Task: estimate the MS-B86bl result for Ba3ZnSe4 [R-3c].
Answer: median optical excitation energy 5.811 eV

Task: estimate the HSE06+BSE result for Zr4Au4AlGa3 [P-43m, No. 215].
Answer: median optical excitation energy 2.622 eV